compound  space group  method  remark  result
InBiTe$_{2}$  C2/m  HSE06 hybrid DFT  -  unit cell volume (16 atoms) 605.7 Å³; volume per atom 37.85 Å³
MoWSe$_{3}$Te  P3m1  r²SCAN+rVV10  -  cell volume 130.8 Å³; number of formula units Z 1; volume per atom 21.81 Å³
HgTe  F-43m  PBE+D3(BJ)  -  volume of the unit cell 280.3 Å³; number of formula units Z 4
CuAg$_{3}$Bi$_{2}$O$_{8}$  P$\bar{1}$  r2SCAN meta-GGA  -  unit cell volume 181.7 Å³; number of atoms in the cell 14; volume per atom 12.98 Å³
Ho$_{4}$O$_{4}$S$_{3}$  Amm2  r²SCAN+rVV10  -  unit-cell volume (22 atoms) 360.6 Å³; volume per atom 16.39 Å³
Al$_{2}$Ru  P4/mmm  DFT (PBEsol)  -  unit cell volume 49.68 Å³; number of atoms in the cell 3; volume per atom 16.56 Å³
Ca$_{2}$AgZn$_{16}$  R3m  r2SCAN meta-GGA  -  cell volume (hexagonal axes) 909.7 Å³; number of atoms in the cell 57
ZnCd2Al3Bi3Te3  Cm  r2SCAN meta-GGA  -  volume of the conventional unit cell 779.3 Å³; number of formula units Z 2; volume per atom 32.47 Å³
NiSc$_{4}$N$_{4}$H  Immm  r2SCAN meta-GGA  -  unit-cell volume 210.4 Å³; number of atoms in the cell 20
Th7Te12  P-6  r²SCAN+rVV10  -  unit-cell volume (19 atoms) 591.5 Å³
Ta2GaC  R-3m  HSE06 hybrid DFT  -  unit cell volume (hexagonal axes) 172.3 Å³; number of formula units Z 3; volume per atom 14.36 Å³
Ba$_{4}$CuAg$_{7}$  Fmm2  HSEsol  -  unit-cell volume (Z = 4) 1370 Å³; volume per atom 28.55 Å³
NiIn4  Ccce  MACE-MPA-0 (machine-learned potential)  -  unit cell volume 462.8 Å³; number of atoms in the cell 20; volume per atom 23.14 Å³
CaZr2O5  Cmcm  r2SCAN meta-GGA  -  unit cell volume 472.0 Å³; number of formula units Z 4; volume per atom 14.75 Å³
TaSi2  Cmcm  r²SCAN+rVV10  -  unit cell volume 177.7 Å³; number of atoms in the cell 12
Ni$_{3}$Sn$_{4}$  C2/m  DFT-LDA  -  volume of the conventional unit cell 237.0 Å³; number of formula units Z 2; volume per atom 16.93 Å³
MgCd2Zn2O5  C2221  SG4  -  unit cell volume 539.4 Å³; number of atoms in the cell 40
CrTa$_{2}$Se$_{4}$  C2/m  PET-OMat-S (machine-learned potential)  -  unit-cell volume (Z = 2) 276.1 Å³
Heusler-type Mn$_{3}$Si  -  DFT (PBEsol)  doubtful  unit cell volume (Z = 4) 172.4 Å³; volume per atom 10.77 Å³
ordered GaSb$_{0.75}$As$_{0.25}$  P$\bar{4}$3m  PET-OMat-S (machine-learned potential)  -  unit cell volume (8 atoms) 227.2 Å³
Pb2SSe  Pmn21  DFT (PBEsol)  -  cell volume 215.9 Å³; number of formula units Z 2; volume per atom 26.99 Å³
Y$_{2}$ScPt  Pnma  r2SCAN meta-GGA  -  unit-cell volume 413.1 Å³; number of atoms in the cell 16
Ti$_{8}$CN$_{2}$  C2/m  r2SCAN meta-GGA  -  unit-cell volume (22 atoms) 300.1 Å³; volume per atom 13.64 Å³
Y$_{2}$HfO$_{3}$  I4/mmm  revTPSS  -  volume of the conventional unit cell 157.1 Å³; number of formula units Z 2
SrMg$_{3}$Ga$_{2}$  P6/mmm  vdW-DF-cx  -  cell volume V (6 atoms) 144.7 Å³
Cr$_{2}$SeS$_{2}$  Immm  r2SCAN meta-GGA  -  unit-cell volume 189.9 Å³; number of atoms in the cell 10
Mn$_{3}$PdB$_{4}$  Pm  r2SCAN meta-GGA  -  cell volume (8 atoms) 72.88 Å³; volume per atom 9.110 Å³
Na$_{2}$Pd$_{3}$O$_{4}$  Immm  r2SCAN meta-GGA  -  cell volume V (Z = 2) 219.6 Å³
TaMoN$_{2}$  P$\bar{6}$m2  r2SCAN meta-GGA  -  cell volume V (8 atoms) 82.88 Å³; volume per atom 10.36 Å³
Cr$_{2}$OSe  R$\bar{3}$m  DFT (PBEsol)  not the ground state  volume of the conventional unit cell (hexagonal axes, Z = 3) 161.4 Å³; volume per atom 13.45 Å³
CuAuAgIn2  P3m1  HISS  -  unit cell volume (Z = 1) 98.28 Å³
NbPd2  Immm  SCAN  -  unit-cell volume (Z = 2) 93.25 Å³; volume per atom 15.54 Å³